Calculated properties

crystal, symmetry, functional, result
Zn2SiSe4, "I-42m, tetragonal", r²SCAN+rVV10, volumetric mass density 4.79 g/cc; E_hull (compound itself excluded from the hull) 5 meV per atom; atomization energy per atom 3.40 eV per atom
Sr2NiO3, "Immm, orthorhombic", r²SCAN+rVV10, volumetric mass density 5.60 g/cc; E_hull (compound itself excluded from the hull) -21 meV per atom; atomization energy per atom 5.33 eV per atom
V2CdC, "P63/mmc, hexagonal", r²SCAN, volumetric mass density 7.13 g/cc; E_hull (compound itself excluded from the hull) 67 meV per atom; atomization energy per atom 4.87 eV per atom; DOS at EF 0.51 per eV per atom
CaGe2B2O8, Pnma, r²SCAN, volumetric mass density 3.83 g/cc; E_hull (compound itself excluded from the hull) 22 meV per atom; atomization energy per atom 5.86 eV per atom
Li2Ni2Ga3, "R3m, rhombohedral", r²SCAN, volumetric mass density 6.45 g/cc; E_hull (compound itself excluded from the hull) 109 meV per atom; atomization energy per atom 3.28 eV per atom; DOS at EF 0.31 per eV per atom
triclinic silver dimolybdate, -, r²SCAN, volumetric mass density 5.72 g/cc; E_hull (compound itself excluded from the hull) 17 meV per atom; atomization energy per atom 4.93 eV per atom
Y12Co6Au, "Im-3, cubic", r²SCAN, volumetric mass density 5.96 g/cc
Mg6Se5S, "C2/m, monoclinic", r²SCAN, volumetric mass density 3.98 g/cc; E_hull (compound itself excluded from the hull) 18 meV per atom; atomization energy per atom 3.65 eV per atom